Calculated properties

DFT (PBEsol) gives Ir$_{5}$Pt in No. 65 a volume of 14.2 Å³ per atom.